formula & space group & method & remark & result \\
\hline
Ga$_3$AsTeSe$_2$ & No. 8 & r²SCAN + spin-orbit coupling & The undoped crystal's own electrons and holes change the coefficient by 10 μV/K or more up to 10¹⁸ per cm³ at 600 K and up to 10¹⁹ at 900 K, and the second set's often at heavier doping and lower temperature too. Those values, of which some even have their sign reversed, hang on the gap, and on giving electrons and holes the same relaxation time. r2SCAN usually makes a gap too narrow. HSE06 gives these bands a gap of 0.85 eV & carrier concentration n = p in the undoped material at room temperature 1.2e+15 cm⁻³; carrier concentration n = p in the undoped material at 600 K 2.4e+17 cm⁻³; carrier concentration n = p in the undoped material at 900 K 1.9e+18 cm⁻³ \\
Ag$_2$CdSiSeS$_3$ & No. 8 & r²SCAN + spin-orbit coupling & The undoped crystal's own electrons and holes change the coefficient by 10 μV/K or more up to 10¹⁸ per cm³ at 900 K, and the second set's often at heavier doping and lower temperature too. Those values hang on the gap, and on giving electrons and holes the same relaxation time. r2SCAN usually makes a gap too narrow. HSE06 gives these bands a gap of 1.85 eV & carrier concentration n = p in the undoped material at 900 K 3.3e+16 cm⁻³ \\
CuCoPtS$_4$ & No. 74 & HSE06 + spin-orbit coupling & - & carrier concentration n = p in the undoped material at 600 K 1.7e+15 cm⁻³; carrier concentration n = p in the undoped material at 900 K 1.6e+17 cm⁻³ \\
K$_3$MnCrO$_8$ & No. 160 & r²SCAN + spin-orbit coupling & The undoped crystal's own electrons and holes change the coefficient by 10 μV/K or more up to 10¹⁹ per cm³ at 900 K, and the second set's often at heavier doping and lower temperature too. Those values hang on the gap, and on giving electrons and holes the same relaxation time. r2SCAN usually makes a gap too narrow. HSE06 gives these bands a gap of 2.05 eV & carrier concentration n = p in the undoped material at 600 K 1e+17 cm⁻³; carrier concentration n = p in the undoped material at 900 K 5.4e+18 cm⁻³ \\